DFT results

K2NdP5O15 (Cc) / DFT-r2SCAN (remark: signs depend on the cell's orientation) / linear EO (Pockels) coefficient r33 0.70 pm/V / linear EO (Pockels) coefficient r13 -0.56 pm/V / linear EO (Pockels) coefficient r62 0.46 pm/V / linear EO (Pockels) coefficient r23 0.38 pm/V / linear EO (Pockels) coefficient r11 -0.30 pm/V / linear EO (Pockels) coefficient r51 -0.28 pm/V
SrTiGe2O7 (C2) / DFT-r2SCAN (remark: signs depend on the cell's orientation) / linear EO (Pockels) coefficient r32 -5.32 pm/V / linear EO (Pockels) coefficient r43 -4.39 pm/V / linear EO (Pockels) coefficient r22 -2.70 pm/V / linear EO (Pockels) coefficient r41 2.59 pm/V / linear EO (Pockels) coefficient r12 -2.03 pm/V / linear EO (Pockels) coefficient r52 1.88 pm/V